DFT results

At the DFT-r2SCAN level, Mn6Ni16P7 in Fm-3m shows a density of 7.59 g/cm³ and a states at Fermi level of 0.41 per eV per atom.
At the DFT-r2SCAN level, RbTa(BO3)2 in R-3m shows a density of 4.85 g/cm³, an energy above competing phases of 11 meV/atom and a cohesive energy of 6.58 eV/atom.
According to DFT-r2SCAN, Li7Pd2 in P-3m1 has a density of 3.24 g/cm³, an energy above competing phases of 6 meV/atom, a cohesive energy of 2.37 eV/atom and a states at Fermi level of 0.26 per eV per atom.
According to r2SCAN+rVV10, IrSbSe2S in Pnma has a density of 7.62 g/cm³, an energy above competing phases of 46 meV/atom and a cohesive energy of 4.15 eV/atom.
According to r2SCAN+D4, Y2GeTe7 in Cmmm has a density of 6.37 g/cm³, an energy above competing phases of 51 meV/atom and a states at Fermi level of 0.27 per eV per atom.
At the DFT-r2SCAN level, BaB2Se6 in Cmce shows a density of 4.55 g/cm³, an energy above competing phases of 4 meV/atom and a cohesive energy of 3.98 eV/atom.
According to DFT-r2SCAN, LiPdAl2 in Fm-3m has a density of 4.99 g/cm³, a cohesive energy of 3.87 eV/atom and a states at Fermi level of 0.22 per eV per atom.
At the DFT-PBE level, Sr2Yb7As6 in R-3 shows a density of 7.39 g/cm³, an energy above competing phases of 65 meV/atom, a cohesive energy of 3.28 eV/atom and a states at Fermi level of 0.76 per eV per atom.
According to DFT-r2SCAN, Si3As2P in P2/m has a density of 2.65 g/cm³, an energy above competing phases of 36 meV/atom and a cohesive energy of 3.96 eV/atom.
At the DFT-PBE level, MS2-lithium monoboride shows a density of 1.30 g/cm³, an energy above competing phases of -15 meV/atom, a cohesive energy of 4.11 eV/atom and a states at Fermi level of 0.17 per eV per atom.
According to DFT-r2SCAN, LiIn2SbO6 in Pmn21 has a density of 6.17 g/cm³.
At the DFT-r2SCAN level, Ag3O in P-31m shows a density of 9.23 g/cm³, an energy above competing phases of -16 meV/atom and a states at Fermi level of 0.14 per eV per atom.
At the DFT-PBE level, Tm2Ni8Be9 in R-3m shows a density of 7.15 g/cm³, an energy above competing phases of 94 meV/atom and a states at Fermi level of 0.69 per eV per atom.
At the r2SCAN+rVV10 level, AuI2Cl in P41212 (no spin) shows a density of 6.25 g/cm³ and a cohesive energy of 2.19 eV/atom.
According to DFT-r2SCAN, Rb2RhH5 in Cmcm has a density of 2.92 g/cm³ and a cohesive energy of 2.57 eV/atom.
At the r2SCAN+U level, KNaNi2O4 in Pmm2 shows a density of 3.85 g/cm³.
At the r2SCAN+rVV10 level, YTeCl in P4/nmm shows a density of 5.54 g/cm³, an energy above competing phases of 26 meV/atom and a cohesive energy of 4.83 eV/atom.
At the DFT-r2SCAN level, Cs3CrTe3 in P63/mcm shows a density of 4.21 g/cm³, an energy above competing phases of 94 meV/atom and a cohesive energy of 2.66 eV/atom.
At the r2SCAN+rVV10 level, NaSrAs in P-62m shows a density of 3.85 g/cm³, an energy above competing phases of -78 meV/atom and a cohesive energy of 3.12 eV/atom.
At the DFT-r2SCAN level, potassium tetrafluoroberyllate in Fd-3m shows a density of 2.67 g/cm³ and a cohesive energy of 4.45 eV/atom.
At the DFT-r2SCAN level, Zr2TcOs in Fm-3m shows a density of 11.15 g/cm³, a cohesive energy of 6.99 eV/atom and a states at Fermi level of 0.56 per eV per atom.
According to r2SCAN+rVV10, beta-Sn-type indium antimonide has a density of 7.25 g/cm³, an energy above competing phases of 155 meV/atom, a cohesive energy of 2.77 eV/atom and a states at Fermi level of 0.38 per eV per atom. As measured, InSb (F-43m) has a density of 5.775 g/cm³ (298 K) and a cohesive energy of 128.5 kcal/mol.
According to DFT-r2SCAN, Rh3Te2 in Cmcm has a density of 10.39 g/cm³, an energy above competing phases of 36 meV/atom, a cohesive energy of 4.45 eV/atom and a states at Fermi level of 0.62 per eV per atom.
At the DFT-r2SCAN level, Pt2HfSn in P63/mmc shows a density of 15.37 g/cm³, an energy above competing phases of 47 meV/atom, a cohesive energy of 6.12 eV/atom and a states at Fermi level of 0.62 per eV per atom.
According to optB86b-vdW, RbPd2Se3 in R-3m has a density of 5.65 g/cm³ and an energy above competing phases of 13 meV/atom.
At the DFT-r2SCAN level, manganese dioxide in I4/m shows a density of 4.32 g/cm³, an energy above competing phases of 13 meV/atom and a cohesive energy of 4.96 eV/atom. Experimentally, it has a density of 4.21 g/cm³ (α). Experimentally, MnO2 (phase not stated) has a cohesive energy of 1299.1 kJ/mol (298 K).
At the DFT-r2SCAN level, Na2V3O6 in Cm shows a density of 3.96 g/cm³, an energy above competing phases of 37 meV/atom and a cohesive energy of 5.49 eV/atom.
At the DFT-PBE level, full-Heusler Co2MnSn shows a density of 9.02 g/cm³, a cohesive energy of 4.36 eV/atom and a states at Fermi level of 0.34 per eV per atom.
At the DFT-PBEsol level, Sc2V3Ru in R-3m shows a density of 5.97 g/cm³ and a states at Fermi level of 2.13 per eV per atom.
At the DFT-r2SCAN level, NaCuV2O6 in R3 shows a density of 4.53 g/cm³, an energy above competing phases of 37 meV/atom and a cohesive energy of 5.31 eV/atom.
At the DFT-r2SCAN level, Ca2Y2SiS3 in Pmmn shows a density of 3.31 g/cm³, a cohesive energy of 5.09 eV/atom and a states at Fermi level of 0.032 per eV per atom.
At the LAK level, RbBeP in P63/mmc shows a density of 3.08 g/cm³ and an energy above competing phases of 93 meV/atom.